First-principles data

PBE predicts that Sc6AlN7 (C2/m) has a cell volume of 311.0 Å³ and a number of formula units Z of 2.
PBEsol predicts that Mg₂AgPdSb₂ (P4̄m2) has a conventional cell volume of 128.8 Å³, a number of atoms in the cell of 6 and a volume per atom of 21.46 Å³.
Tersoff (force field) gives Ge (P4₂/mnm) a cell volume V (12 atoms) of 315.4 Å³.
rVV10 predicts that V₂MoSe₆ (P1̄) has a unit-cell volume (Z = 2) of 379.1 Å³.